* 2H-MoS2 in P63/mmc, interstitial W: the study of a defect in HSE06 (with r²SCAN+rVV10's lattice and size correction) E_C − E_D (HSE06) 0.33 eV, defect acceptor charge transition level (CTL) relative to E_V from the HSE06 hybrid functional 1.13 eV, HSE06 trap depth of the deepest defect level, relative to the nearest band edge 0.66 eV
* Al2InN3 in Cmc21, Ru incorporated on the In sublattice: the study of a defect in HSE06 (with r²SCAN's lattice and size correction) E_C − E_D (HSE06) 1.24 eV, defect acceptor charge transition level (CTL) relative to E_V from the HSE06 hybrid functional 2.96 eV, HSE06 trap depth of the deepest defect level, relative to the nearest band edge 1.24 eV
* NaPb2NdTi4O12 in Pm, Al on Ti's site: the study of a defect in HSE06 (on r²SCAN's structures) (remark: 4f levels left out) E_C − E_D (HSE06) 2.66 eV, defect acceptor charge transition level (CTL) relative to E_V from the HSE06 hybrid functional 0.70 eV, HSE06 trap depth of the deepest defect level, relative to the nearest band edge 0.70 eV
* Ba2O8Ti3 in C2/m, Sb incorporated on the Ti sublattice: the study of a defect in HSE06 (with r²SCAN's lattice and size correction) E_C − E_D (HSE06) 1.20 eV, defect acceptor charge transition level (CTL) relative to E_V from the HSE06 hybrid functional 3.14 eV, HSE06 trap depth of the deepest defect level, relative to the nearest band edge 1.20 eV
* Cd3InMgNaO6 in C2, vacant O site: the study of a defect in HSE06 (with r²SCAN's lattice and size correction) E_C − E_D (HSE06) 0.09 eV
* GaVO4 (gallium orthovanadate) in I-4, W incorporated on the vanadium sublattice: the study of a defect in HSE06 (with r²SCAN's lattice and size correction) E_C − E_D (HSE06) 1.01 eV, HSE06 trap depth of the deepest defect level, relative to the nearest band edge 1.01 eV